Task: estimate the r2SCAN+rVV10 result for I222 Ag2BaSnSe4(100) on P63/m Si3N4(10-10).
Answer: work of separation per unit area 1.09 J m⁻², shortest interfacial contact distance 1.84 angstrom and interfacial dipole energy -1.00 eV

Task: estimate the DFT-HSE06 result for tetragonal AgAuLaGe2 (space group #119) (remark: doubtful: it includes the strain energy of another functional's geometry).
Answer: ΔHf -0.61 eV/atom

Task: estimate the DFT-r2SCAN result for tetragonal SnNiZr4 (space group #124).
Answer: magnetization 0.009 T and spin polarization at EF 0.0 %

Q: What does r2SCAN+rVV10 give for tetragonal In2CuLiSe4 (space group #82)?
A: The hole eff. mass (ab plane) is 0.99 mₑ and the hole mass parallel to the c-axis is 1.2 mₑ.

Q: What does DFT-PBEsol give for rhombohedral GaAg2Ba (space group #166) (remark: doubtful)?
A: The ρ(300 K) is 82.1 μΩ·cm.

Q: What does r2SCAN shifted to the HSE06 gap give for tetragonal InZnLiF6 (space group #102)?
A: The no(589 nm) is 1.47 and the refractive index nc at 589 nm is 1.50.

Q: What does r2SCAN+rVV10 with HSE06 band edges give for ML MoSSe (Se side down) contacted by IrTe2 (remark: this method failed a lab check: a barrier's change between two contacts, against spectra)?
A: The ΦBn is 1.15 eV and the ΦBp is 0.795 eV.

Q: What does DFT-r2SCAN give for orthorhombic Au9Ag2Ca3 (space group #71)?
A: The worst-axis ρ0λ is 30.1 ×10⁻¹⁶ Ω m².